Computed values

compound & method & remark & result \\
\hline
I4/mmm Ca4As2O(103) on R-3 CaSnF6(11-20) & r2SCAN+rVV10 with HSE06 band edges & - & valence band offset of the film with respect to the substrate 7.23 eV; conduction band offset of the film with respect to the substrate 1.11 eV \\
AlF$_3$(0001) [R-3c]/CaSnO$_3$(0001) [R-3] heterostructure & r2SCAN+rVV10 with HSE06 band edges & - & valence band offset of the film with respect to the substrate -8.56 eV; conduction band offset of the film with respect to the substrate -2.62 eV \\
CdZnTe$_2$(001) [P-4m2] [zincblende (100)]/CdSnAs$_2$(100) [I-42d] heterostructure, lattice match 3 & r2SCAN+rVV10 & not checked against measurements & valence band offset of the film with respect to the substrate 0.18 eV; conduction band offset of the film with respect to the substrate 1.29 eV \\
ZnSnP$_2$(100) [I-42d]/CdSnP$_2$(100) [I-42d] heterostructure, lattice match 2 & r2SCAN+rVV10 with HSE06 band edges & not checked against measurements & valence band offset of the film with respect to the substrate 0.06 eV; conduction band offset of the film with respect to the substrate 0.58 eV \\
I4/mmm La2O2Te(103) on P4/nmm LaOF(100), fit 2 & r2SCAN+rVV10 with HSE06 band edges & - & valence band offset of the film with respect to the substrate 2.75 eV; conduction band offset of the film with respect to the substrate -1.02 eV \\
C2/c Nb2O5(100) on Cmcm MgTi2O5(001) & r2SCAN+rVV10 with HSE06 band edges & - & valence band offset of the film with respect to the substrate -0.240 eV; conduction band offset of the film with respect to the substrate -0.583 eV \\
R-3m B6P(10-11) on P42/mnm MgH2(100) & r2SCAN+rVV10 with HSE06 band edges & - & valence band offset of the film with respect to the substrate 1.64 eV; conduction band offset of the film with respect to the substrate -0.0352 eV \\
Ga$_2$O$_3$(100) [C2/m]/InP(110) [F-43m] heterostructure, lattice match 2 & r2SCAN+rVV10 with HSE06 band edges & - & valence band offset of the film with respect to the substrate -2.39 eV; conduction band offset of the film with respect to the substrate 0.391 eV \\
InSb(110) [F-43m]/HgCdTe$_2$(112) [P-4m2] [zincblende (110)] heterostructure, lattice match 3 & r2SCAN+rVV10 with HSE06 band edges & not checked against measurements & valence band offset of the film with respect to the substrate 0.36 eV; conduction band offset of the film with respect to the substrate 0.02 eV \\
AlF$_3$(10-14) [R-3c]/CuGaTe$_2$(110) [I-42d] heterostructure & r2SCAN+rVV10 with HSE06 band edges & - & valence band offset of the film with respect to the substrate -7.39 eV; conduction band offset of the film with respect to the substrate 2.15 eV \\
P-4m2 HgCdTe2(001) [zincblende (100)] on P-4m2 CdZnTe2(001) [zincblende (100)], fit 2 & r2SCAN+rVV10 & not checked against measurements & valence band offset of the film with respect to the substrate 0.13 eV; conduction band offset of the film with respect to the substrate -0.94 eV \\
Bi$_2$O$_2$Se(112) [I4/mmm]/Ca$_2$GeO$_4$(100) [Pnma] heterostructure & r2SCAN+rVV10 with HSE06 band edges & - & valence band offset of the film with respect to the substrate 1.97 eV \\
HfO$_2$(001) [P4$_2$/nmc]/HfZrO$_4$(001) [P2$_1$] [ferroelectric hafnia (100)] heterostructure & r2SCAN+rVV10 with HSE06 band edges & - & valence band offset of the film with respect to the substrate -0.279 eV; conduction band offset of the film with respect to the substrate 0.306 eV \\
Cu$_3$TaTe$_4$(100) [P-43m]/LaSF(001) [P4/nmm] heterostructure & r2SCAN+rVV10 with HSE06 band edges & - & valence band offset of the film with respect to the substrate 1.67 eV; conduction band offset of the film with respect to the substrate 0.95 eV \\
Fm-3m CaO(100) on Fm-3m SrSe(100), fit 2 & r2SCAN+rVV10 with HSE06 band edges & - & valence band offset of the film with respect to the substrate -0.905 eV; conduction band offset of the film with respect to the substrate 1.47 eV \\
ZnSnP$_2$(101) [I-42d]/AgInS$_2$(101) [I-42d] heterostructure, lattice match 2 & r2SCAN+rVV10 with HSE06 band edges & this method missed its lab check & valence band offset of the film with respect to the substrate 0.57 eV; conduction band offset of the film with respect to the substrate 0.83 eV \\
Pnma SrH2(100) on Fd-3m C(110) & r2SCAN+rVV10 with HSE06 band edges & - & valence band offset of the film with respect to the substrate 0.12 eV; conduction band offset of the film with respect to the substrate -0.98 eV \\
BeTe(110) [F-43m]/Si$_3$Ge(112) [P-4m2] [diamond structure (110)] heterostructure & r2SCAN+rVV10 with HSE06 band edges & not checked against measurements & valence band offset of the film with respect to the substrate -0.60 eV; conduction band offset of the film with respect to the substrate 0.96 eV \\
Na$_2$PtO$_2$(011) [Immm]/Cs$_2$Se$_3$(110) [Cmc2$_1$] heterostructure & r2SCAN+rVV10 with HSE06 band edges & - & valence band offset of the film with respect to the substrate 0.457 eV; conduction band offset of the film with respect to the substrate 2.01 eV \\
TbN(100) [Fm-3m]/La$_2$O$_2$Te(103) [I4/mmm] heterostructure & r2SCAN+rVV10 with HSE06 band edges & 4f levels left out & valence band offset of the film with respect to the substrate 0.111 eV; conduction band offset of the film with respect to the substrate -1.78 eV \\
Ca$_3$AsN(110) [Pnma]/HfSiO$_4$(100) [I4$_1$/amd] heterostructure & r2SCAN+rVV10 with HSE06 band edges & - & valence band offset of the film with respect to the substrate 5.55 eV; conduction band offset of the film with respect to the substrate -0.11 eV \\
ZnGeAs$_2$(110) [I-42d]/CuInSe$_2$(110) [I-42d] heterostructure & r2SCAN+rVV10 with dielectric-dependent hybrid r2SCAN band edges & not checked against measurements & valence band offset of the film with respect to the substrate 0.33 eV; conduction band offset of the film with respect to the substrate 0.54 eV \\
AlN(10-10) [P6$_3$mc]/Rb$_2$HgO$_2$(101) [I4/mmm] heterostructure & r2SCAN+rVV10 with HSE06 band edges & - & valence band offset of the film with respect to the substrate -0.301 eV; conduction band offset of the film with respect to the substrate 1.95 eV \\
CaTe(100) [Fm-3m]/BaSnO$_3$(100) [Pm-3m] heterostructure & r2SCAN+rVV10 with HSE06 band edges & - & valence band offset of the film with respect to the substrate 2.49 eV; conduction band offset of the film with respect to the substrate 1.93 eV \\
ZnSiN$_2$(010) [Pna2$_1$]/BN(100) [F-43m] heterostructure & r2SCAN+rVV10 with HSE06 band edges & - & valence band offset of the film with respect to the substrate -0.548 eV; conduction band offset of the film with respect to the substrate -1.46 eV \\
TbN(100) [Fm-3m]/TeO$_2$(100) [P4$_1$2$_1$2] heterostructure & r2SCAN+rVV10 with HSE06 band edges & 4f levels left out & valence band offset of the film with respect to the substrate 2.03 eV; conduction band offset of the film with respect to the substrate -1.36 eV \\
CdSnP$_2$(100) [I-42d]/InGaAs$_2$(001) [P-4m2] [zincblende (100)] heterostructure, lattice match 3 & r2SCAN+rVV10 with HSE06 band edges & not checked against measurements & valence band offset of the film with respect to the substrate -0.42 eV; conduction band offset of the film with respect to the substrate 0.22 eV \\
GaN(11-20) [P6$_3$mc]/GeO$_2$(10-10) [P3$_1$21] heterostructure & r2SCAN+rVV10 with HSE06 band edges & - & valence band offset of the film with respect to the substrate 1.64 eV; conduction band offset of the film with respect to the substrate -0.59 eV \\
AlGaAs$_2$(001) [P-4m2] [zincblende (100)]/AlAs(100) [F-43m] heterostructure, lattice match 2 & r2SCAN+rVV10 with dielectric-dependent hybrid r2SCAN band edges & not checked against measurements & valence band offset of the film with respect to the substrate 0.34 eV; conduction band offset of the film with respect to the substrate -0.05 eV \\
Ba$_2$BiSbO$_6$(11-20) [R-3]/TiPtGe(110) [F-43m] heterostructure & r2SCAN+rVV10 with HSE06 band edges & - & valence band offset of the film with respect to the substrate -1.28 eV \\
Fd-3m CoCr2O4(110) on Cmcm Sr2Ta2O7(010) & r2SCAN+rVV10 with HSE06 band edges & - & valence band offset of the film with respect to the substrate 2.24 eV; conduction band offset of the film with respect to the substrate 1.73 eV \\
InGaZnO$_4$(11-20) [R3m]/MgGeO$_3$(110) [C2/c] heterostructure & r2SCAN+rVV10 with HSE06 band edges & - & valence band offset of the film with respect to the substrate 0.81 eV; conduction band offset of the film with respect to the substrate -0.79 eV \\